First-principles data

| formula | space group | method | ωp [eV] | rms band velocity at the Fermi level [×10⁵ m/s] | bulk resistivity × electron mean free path [×10⁻¹⁶ Ω m²] | smallest principal plasma frequency [eV] | maximum plasma frequency [eV] | figure of merit ρλ along the optimal transport axis [×10⁻¹⁶ Ω m²] |
|---|---|---|---|---|---|---|---|---|
| Ti5Fe6Al | Immm | r²SCAN | 3.29 | 4.60 | 21.4 | 2.90 | 3.61 | 17.8 |
| BaMg4Ag2 | R-3m, rhombohedral | r²SCAN | 4.89 | 6.83 | 15.8 | 2.71 | 5.68 | 12.0 |
| HfZr | C2/m, monoclinic | r²SCAN | 4.04 | 4.62 | 14.6 | 3.99 | 4.14 | 12.8 |
| K2BeVSe4 | Fddd | r²SCAN+rVV10 | 1.30 | 2.39 | 72.0 | 0.39 | 2.19 | 25.9 |
| Sc5TiPd6 | Immm | r²SCAN | 4.90 | 4.69 | 10.4 | 4.38 | 5.23 | 9.13 |
| Ti6ZnAl | P4/mmm, tetragonal | r²SCAN | 2.55 | 2.18 | 17.6 | 2.48 | 2.68 | 15.8 |
| Zr5Zn4Al | P4/mmm, tetragonal | r²SCAN | 2.68 | 3.43 | 24.6 | 1.85 | 3.01 | 19.7 |
| Ga5P3Te3 | Pmm2, orthorhombic | r²SCAN+rVV10 | 0.38 | 2.41 | 866 | 0.28 | 0.47 | 578 |
| Sc4InN3 | P6_3/mmc, hexagonal | r²SCAN | 3.85 | 5.87 | 20.2 | 0.98 | 4.67 | 13.8 |